DFT results

Compound; System; Functional; c-axis lattice thermal conductivity at 300 K from the Boltzmann transport equation with HSE06 [W/(m K)]; Increase in lattice thermal conductivity on isotopic purification at 300 K (HSE06) [%]
monoclinic tungsten dioxide; temperature: 300; HSE06; 27.27; 0.8